Gd4BCl5 (space group C2/m) | DFT-r2SCAN | Néel point: 135 K | T_MFA: 243 K | Weiss temperature: 153 K | energy width of the spin-wave spectrum: 28 meV | maximum spin-wave velocity: 2.8 km/s
Fr2Gd6N2Te7 (space group C2/m) | r²SCAN+rVV10 | Néel point: 5.1 K | T_MFA: 8.9 K | Weiss temperature: -7.8 K | energy width of the spin-wave spectrum: 0.95 meV | maximum spin-wave velocity: 0.23 km/s | minimum spin-wave velocity: 0.16 km/s
MoSiP3O11 (space group R-3c) | r²SCAN+U | Néel point: 2.3 K | T_MFA: 3.6 K | Weiss temperature: -3.3 K | energy width of the spin-wave spectrum: 0.62 meV | maximum spin-wave velocity: 0.30 km/s | minimum spin-wave velocity: 0.24 km/s
BaAgFeF7 (space group Cc) | r²SCAN+U | Néel point: 61 K | T_MFA: 171 K | Weiss temperature: -173 K | energy width of the spin-wave spectrum: 24 meV | maximum spin-wave velocity: 7.3 km/s | minimum spin-wave velocity: 4.5 km/s
Zr2Ta3Fe (space group R-3m) | DFT-r2SCAN | Néel point: 303 K | T_MFA: 393 K | energy width of the spin-wave spectrum: 154 meV | minimum spin-wave velocity: 41 km/s
SrMoSiO5 (space group C2/c) | r²SCAN+U | Néel point: 87 K | T_MFA: 396 K | Weiss temperature: 373 K | energy width of the spin-wave spectrum: 211 meV | maximum spin-wave velocity: 9.0 km/s | minimum spin-wave velocity: 1.4 km/s
ZnNi2F6 (space group P42/mnm) | r²SCAN+U | Néel point: 26 K | T_MFA: 42 K | Weiss temperature: -46 K | energy width of the spin-wave spectrum: 11 meV | maximum spin-wave velocity: 3.6 km/s | minimum spin-wave velocity: 2.2 km/s
InCrF3 (space group P-1) | r²SCAN+U+rVV10 | Néel point: 92 K | T_MFA: 482 K | Weiss temperature: -541 K | energy width of the spin-wave spectrum: 43 meV | maximum spin-wave velocity: 17 km/s | minimum spin-wave velocity: 4.2 km/s
LiMgHgF6 (space group C2/c) | DFT-r2SCAN | Néel point: 35 K | T_MFA: 47 K | Weiss temperature: -2.2 K | energy width of the spin-wave spectrum: 36 meV | maximum spin-wave velocity: 13 km/s | minimum spin-wave velocity: 8.6 km/s
LaGdCu2O2Te2 (space group P4mm) | DFT-r2SCAN | Néel point: 2.3 K | T_MFA: 5.9 K | Weiss temperature: -6.7 K | energy width of the spin-wave spectrum: 0.44 meV | maximum spin-wave velocity: 0.19 km/s
Ti2RhPd (space group P4/mmm) | DFT-r2SCAN | Néel point: 152 K | T_MFA: 254 K | Weiss temperature: 196 K | energy width of the spin-wave spectrum: 487 meV